Simulation summary

1. tetragonal CaCoRuB$_{2}$ in I$\bar{4}$m2: DFT (r2SCAN) field gradient Vzz (Ca) -4.11 ×10²¹ V/m², field gradient's asymmetry (Ca) 0.00, quadrupole coupling size (Ca) 4.06 MHz, highest NQR line (Ca) 0.869 MHz, field gradient Vzz (Co) 3.47 ×10²¹ V/m², field gradient's asymmetry (Co) 0.00
2. Sr4Nb2O9 in Immm: DFT (r2SCAN) electron mass (along b) 0.60 m_e, electron mass (along c) 1.9 m_e, electron mass (along a) 2.0 m_e
3. orthorhombic YSc$_{2}$Se$_{3}$ in Immm: DFT (r2SCAN) plasma frequency 4.92 eV, rms Fermi velocity 6.05 ×10⁵ m/s, resistivity times mean free path 12.9 ×10⁻¹⁶ Ω m², lowest plasma frequency 3.79 eV, highest plasma frequency 5.71 eV, resistivity times mean free path along best axis 9.84 ×10⁻¹⁶ Ω m²
4. Gd2Ag2SeS3 in Cm: DFT (r2SCAN) energy above hull 24 meV/atom, cohesive energy 4.65 eV/atom, density 6.34 g/cm³
5. monoclinic MgZnBe$_{2}$Te$_{4}$ in P2$_{1}$: DFT (r2SCAN) net moment 0.00 μB/atom
6. hexagonal HfZrBiAs in P$\bar{6}$m2: DFT (r2SCAN) colour CIELAB (L*) 73, colour CIELAB (a*) 3, colour CIELAB (b*) -5, colour CIELAB (C*) 5
7. wurtzite magnesium telluride in P6$_{3}$mc, Sb substituting for Te (SbTe), in the growth limit that most favours this defect: r²SCAN+rVV10 with HSE06 band edges formation energy with Fermi level at valence band top (charge +3) 0.30 eV, formation energy with Fermi level at valence band top (charge +2) 0.49 eV, formation energy with Fermi level at valence band top (charge +1) 0.74 eV, formation energy with Fermi level at valence band top (charge 0) 1.32 eV, formation energy with Fermi level at valence band top (charge -1) 2.49 eV
8. trigonal Pt$_{2}$PdMn$_{3}$ in P3m1: HSE12 (remark: not the ground state) net moment 2.35 μB/atom
9. La2ZnO2 in I4/mmm: r²SCAN+SOC density of states within about 0.2 eV of the Fermi level 0.502 states/eV per atom
10. triclinic ScBi$_{2}$SbS$_{6}$ in P1, [001] axis strained uniaxially by -2.4%: DFT (LDA) calculated smallest direct gap 1.601 eV
11. hexagonal rubidium magnesium fluoride, Ba substituting for Rb (BaRb), 2b position, fractional coordinates 0, 0, 0.25, optimal growth conditions for forming the defect: r²SCAN with HSE06 band edges (remark: further charges may be stable) formation energy with Fermi level at valence band top (charge +1) -6.97 eV, formation energy with Fermi level at valence band top (charge 0) 1.70 eV
12. orthorhombic Cu$_{14}$AlSi in Amm2: DFT (r2SCAN) volume 11.7 Å³/atom
13. trigonal AgMgScF$_{6}$ in P$\bar{3}$1c: DFT (r2SCAN) bulk modulus 52 GPa
14. WS$_{2}$(0001)/SnS$_{2}$(0001) interface: r²SCAN+rVV10 work of separation 0.27 J/m², shortest distance across 3.41 Å, interface dipole -0.03 eV
15. Ni5Cu7 in C2/m: DFT (r2SCAN) net moment 0.00 μB/atom
16. Li3CaReN3 in R-3: DFT (r2SCAN) quadrupole coupling size (Ca) 2.05 MHz, highest NQR line (Ca) 0.440 MHz, field gradient Vzz (Re) 19.5 ×10²¹ V/m², field gradient's asymmetry (Re) 0.00, quadrupole coupling size (Re) 915 MHz, highest NQR line (Re) 274 MHz
17. tetragonal Ag$_{2}$Mn$_{4}$GeTe$_{3}$ in P$\bar{4}$m2: r²SCAN+rVV10 density 5.99 g/cm³, energy above competing phases 202 meV/atom, cohesive energy 3.35 eV/atom, states at Fermi level 0.36 per eV per atom
18. monoclinic BaAgMgF$_{7}$ in P2$_{1}$/c: DFT (r2SCAN) nearest neighbours (Mg–F) 1.90 Å, nearest neighbours (Ag–F) 2.04 Å, nearest neighbours (Ba–F) 2.61 Å
19. cubic Rb$_{3}$SbSe$_{3}$ in P2$_{1}$3: r²SCAN+rVV10 elastic constant (C11) 26.4 GPa, elastic constant (C12) 8.9 GPa, elastic constant (C44) 7.1 GPa
20. monoclinic Ba$_{2}$Sb$_{2}$O$_{2}$Se$_{3}$ (001) in C2/m, terminated by half a plane of Se, with Sb, Se and O beneath, from the bulk band edges: r²SCAN+rVV10 surface electron affinity 3.93 eV
21. hexagonal BaMo$_{3}$Se$_{3}$ in P6$_{3}$/m, neutral Se-site vacancy (VSe), under selenium-rich conditions: DFT (r2SCAN) unrelaxed formation energy 3.68 eV, change of net moment 0.0 μB
22. monoclinic Ti$_{3}$Ni$_{3}$PdAs$_{4}$ in Pm: DFT (r2SCAN) states at the Fermi level per eV per atom of its element (Ti 3d) 0.44, states at the Fermi level per eV per atom of its element (Ni 3d) 0.19, states at the Fermi level per eV per atom of its element (Pd 4d) 0.070, states at the Fermi level per eV per atom of its element (As 4s) 0.005, states at the Fermi level per eV per atom of its element (As 4p) 0.066
23. Be2GeSiAs4 in I-4: BLYP hole mass (harmonic mean over directions) 0.212 m_e
24. SrCaCo2N2 in P-4m2: DFT (r2SCAN) volume 15.9 Å³/atom